First-principles data

Q: What does r2SCAN+rVV10 give for MgCr$_{2}$As$_{2}$ (P4$_{2}$/nmc)?
A: The gravimetric O$_{2}$ uptake in the first step is 5.8 %.